Compound	Space group	Case	Functional	Remark	Result	observed
SrIn2O4	Pnma	+2.4% uniaxial strain along [001]	HSE06	-	calculated electronic band gap 3.46 eV	unstrained SrIn2O4 (tunnel structure, Pnma): band gap 3.6 eV
Ba2RhAuAs2	P-6m2	-	r2SCAN	-	mean Rh spin magnetic moment including the spin polarization it induces 0.52 Bohr magnetons	-
FeCo<sub>2</sub>Ga<sub>4</sub>	I4/mmm	-	r2SCAN	-	Fe atomic magnetic moment μ(Fe) -1.96 Bohr magnetons; Co atomic magnetic moment μ(Co) 1.09 Bohr magnetons	-
Ti<sub>6</sub>MnGa<sub>2</sub>	P-62m	-	r2SCAN	-	shear modulus G 57.4 GPa; E 144 GPa; ν 0.26; theoretical density 5.49 g/cm^3; bulk modulus B 98.3 GPa; universal elastic anisotropy index 0.14	-
Ca<sub>3</sub>SnSe<sub>4</sub>	P4/mmm	-	r2SCAN+rVV10 shifted to the HSE06 gap	-	calculated onset energy in excess of the band gap E<sub>g</sub> 0.00 eV; lowest photon energy with direct absorption coefficient α<sub>dir</sub> ≥ 10 μm⁻¹ 1.50 eV; α<sub>dir</sub>(589 nm) 27 per μm; ideal solar cell efficiency for a 0.5 μm thick absorber with direct absorption only 21.0 %	-
Cu<sub>2</sub>HgO<sub>4</sub>	I4<sub>1</sub>/a	oxygen-site vacancy	r2SCAN with HSE06 band edges	further charges may be stable	(2+/1+) double donor level above the valence band 0.51 eV; (2+/1+) double donor level below the conduction band 1.09 eV; (1+/0) donor level above the valence band 1.45 eV; (1+/0) donor level below the conduction band 0.16 eV	-
SrCuRuO<sub>5</sub>	C2/c	-	r2SCAN	-	Cu atomic magnetic moment μ(Cu) -0.52 Bohr magnetons; Ru atomic magnetic moment μ(Ru) 1.01 Bohr magnetons	-
PtTiO<sub>4</sub>	Cmmm	temperature: 300	Boltzmann equation in r2SCAN	-	average lattice thermal conductivity at room temperature from the Boltzmann transport equation with r2SCAN 20.59 W/mK; κ<sub>lat</sub> along the lowest-conductivity axis (T = 300 K, BTE, r²SCAN) 12.25 W/mK; κ<sub>ph</sub> anisotropy ratio (max/min, 300 K, r2SCAN-BTE) 3.01; ⟨Γ/ω⟩ (phonon BTE, r2SCAN, 300 K) 2.82 %; coherence fraction κ<sub>C</sub>/(κ<sub>P</sub> + κ<sub>C</sub>) at room temperature from r2SCAN BTE calculations 2.26 %	-